Computed values

Within r2SCAN with spin–orbit coupling, ordered W0.25Mo0.75S2 (P-6m2, No. 187) (remark: The undoped crystal's own electrons and holes change the coefficient by 10 μV/K or more up to 10¹⁸ per cm³ at 900 K, and the second set's often at heavier doping and lower temperature too. Those values hang on the gap, and on giving electrons and holes the same relaxation time. r2SCAN usually makes a gap too narrow) is found to have a Seebeck coefficient S_a of the undoped material at 600 K of -127 uV/K and a Seebeck coefficient S_a of the undoped material at 900 K of -68 uV/K.
Ba2ZnSbP (P21/m) was studied in r2SCAN with spin–orbit coupling (remark: The undoped crystal's own electrons and holes change the coefficient by 10 μV/K or more up to 10¹⁸ per cm³ at 600 K and up to 10¹⁹ at 900 K, and the second set's often at heavier doping and lower temperature too. Those values hang on the gap, and on giving electrons and holes the same relaxation time. r2SCAN usually makes a gap too narrow. HSE06 gives these bands a gap of 0.92 eV), where its thermopower S (undoped, T = 600 K) equals 200 uV/K and its thermopower S (undoped, T = 900 K) equals 126 uV/K.
CuPtGaO4 (Imma) was studied in r2SCAN with spin–orbit coupling (remark: The undoped crystal's own electrons and holes change the coefficient by 10 μV/K or more up to 10¹⁹ per cm³ at 600 K and up to 10²⁰ at 900 K, and the second set's often at heavier doping and lower temperature too. Those values, of which some even have their sign reversed, hang on the gap, and on giving electrons and holes the same relaxation time. r2SCAN usually makes a gap too narrow. HSE06 gives these bands a gap of 1.43 eV; The holes are so heavy that they may hop rather than move in bands, which the calculation assumes), where its thermopower S (undoped, T = 300 K) equals -634 uV/K, its thermopower S (undoped, T = 600 K) equals -376 uV/K and its thermopower S (undoped, T = 900 K) equals -306 uV/K.
Within HSE06 with spin–orbit coupling, HgCd3Te4 (P-4m2) is found to have a Seebeck coefficient S_a of the undoped material at 600 K of -495 uV/K, a Seebeck coefficient S_a of the undoped material at 900 K of -323 uV/K, an intrinsic Seebeck coefficient along the c axis at 600 K of -504 uV/K and an intrinsic Seebeck coefficient along the c axis at 900 K of -347 uV/K.
Within HSE06 with spin–orbit coupling, BiTeSe3 (P21/m, No. 11) is found to have a thermopower S (undoped, T = 300 K) of -1 uV/K, a thermopower S (undoped, T = 600 K) of -1 uV/K and a thermopower S (undoped, T = 900 K) of -3 uV/K.
Within HSE06 with spin–orbit coupling, Cd3ZnTe4 (P-43m) is found to have a thermopower S (undoped, T = 900 K) of -510 uV/K.
Within r2SCAN with spin–orbit coupling, Bi2S3 (R-3m, No. 166) (remark: The undoped crystal's own electrons and holes change the coefficient by 10 μV/K or more up to 10¹⁹ per cm³ at 600 K and up to 10²⁰ at 900 K, and the second set's often at heavier doping and lower temperature too. Those values, of which some even have their sign reversed, hang on the gap, and on giving electrons and holes the same relaxation time. r2SCAN usually makes a gap too narrow. HSE06 gives these bands a gap of 0.61 eV) is found to have a thermopower S (undoped, T = 300 K) of -323 uV/K, a thermopower S (undoped, T = 600 K) of -147 uV/K and a thermopower S (undoped, T = 900 K) of -89 uV/K.
Within r2SCAN with spin–orbit coupling, marcasite-type RuAs2 (Pnnm, No. 58) (remark: The undoped crystal's own electrons and holes change the coefficient by 10 μV/K or more up to 10¹⁸ per cm³ at 600 K and up to 10²⁰ at 900 K, and the second set's often at heavier doping and lower temperature too. Those values hang on the gap, and on giving electrons and holes the same relaxation time. r2SCAN usually makes a gap too narrow. HSE06 gives these bands a gap of 0.97 eV) is found to have a thermopower S (undoped, T = 300 K) of 313 uV/K, a thermopower S (undoped, T = 600 K) of 92 uV/K and a thermopower S (undoped, T = 900 K) of 21 uV/K.
Within r2SCAN with spin–orbit coupling, InTe (R3m, No. 160) (remark: The undoped crystal's own electrons and holes change the coefficient by 10 μV/K or more up to 10¹⁸ per cm³ at 900 K, and the second set's often at heavier doping and lower temperature too. Those values hang on the gap, and on giving electrons and holes the same relaxation time. r2SCAN usually makes a gap too narrow. HSE06 gives these bands a gap of 0.90 eV) is found to have a thermopower S (undoped, T = 600 K) of -19 uV/K and a thermopower S (undoped, T = 900 K) of -45 uV/K.
ScSbTe3 (Pnma, No. 62) was studied in HSE06 with spin–orbit coupling, where its thermopower S (undoped, T = 600 K) equals -178 uV/K and its thermopower S (undoped, T = 900 K) equals -112 uV/K.
Within r2SCAN with spin–orbit coupling, LaAg3S3 (R-3, No. 148) is found to have a Seebeck coefficient S_a of the undoped material at 900 K of -674 uV/K and an intrinsic Seebeck coefficient along the c axis at 900 K of -772 uV/K.
Sb2TeS2 (R-3m) was studied in HSE06 with spin–orbit coupling, where its thermopower S (undoped, T = 600 K) equals -363 uV/K and its thermopower S (undoped, T = 900 K) equals -225 uV/K.
Within r2SCAN with spin–orbit coupling, Ca3BN3 (P4/mmm, No. 123) (remark: The undoped crystal's own electrons and holes change the coefficient by 10 μV/K or more up to 10¹⁸ per cm³ at 900 K, and the second set's often at heavier doping and lower temperature too. Those values hang on the gap, and on giving electrons and holes the same relaxation time. r2SCAN usually makes a gap too narrow. HSE06 gives these bands a gap of 1.32 eV) is found to have a Seebeck coefficient S_a of the undoped material at 600 K of 45 uV/K, a Seebeck coefficient S_a of the undoped material at 900 K of 66 uV/K, an intrinsic Seebeck coefficient along the c axis at 600 K of -835 uV/K and an intrinsic Seebeck coefficient along the c axis at 900 K of -608 uV/K.
SrPtGe3 (I4mm, No. 107) was studied in r2SCAN with spin–orbit coupling (remark: The undoped crystal's own electrons and holes change the coefficient by 10 μV/K or more up to 10²¹ per cm³ at 300 K, up to 10²¹ at 600 K and up to 10²¹ at 900 K, and the second set's often at heavier doping and lower temperature too. Those values, of which some even have their sign reversed, hang on the overlap, and on giving electrons and holes the same relaxation time. HSE06 gives these bands no gap), where its Seebeck coefficient S_a of the undoped material at 300 K equals -4 uV/K, its Seebeck coefficient S_a of the undoped material at 600 K equals -10 uV/K, its Seebeck coefficient S_a of the undoped material at 900 K equals -17 uV/K, its intrinsic Seebeck coefficient along the c axis at 300 K equals 1 uV/K, its intrinsic Seebeck coefficient along the c axis at 600 K equals 3 uV/K and its intrinsic Seebeck coefficient along the c axis at 900 K equals 6 uV/K.
In2SiTe6 (C2/c, No. 15) was studied in r2SCAN with spin–orbit coupling (remark: The undoped crystal's own electrons and holes change the coefficient by 10 μV/K or more up to 10¹⁹ per cm³ at 900 K, and the second set's often at heavier doping and lower temperature too. Those values, of which some even have their sign reversed, hang on the gap, and on giving electrons and holes the same relaxation time. r2SCAN usually makes a gap too narrow. HSE06 gives these bands a gap of 1.22 eV), where its thermopower S (undoped, T = 600 K) equals -350 uV/K and its thermopower S (undoped, T = 900 K) equals -221 uV/K.
Sr4Cu2O7 (P21/c) was studied in r2SCAN with spin–orbit coupling (remark: The undoped crystal's own electrons and holes change the coefficient by 10 μV/K or more up to 10¹⁹ per cm³ at 900 K, and the second set's often at heavier doping and lower temperature too. Those values hang on the gap, and on giving electrons and holes the same relaxation time. r2SCAN usually makes a gap too narrow), where its intrinsic thermopower along the third most conductive direction at 600 K equals -540 uV/K.